| crystal | symmetry | method | ρ_calc [g/cm^3] | energy above the convex hull of competing phases [meV atom⁻¹] | atomisation energy per atom [eV per atom] | density of states at the Fermi level [per eV per atom] |
|---|---|---|---|---|---|---|
| AlFeTi | Ama2 | r²SCAN | 5.05 | 28 | 4.65 | 0.65 |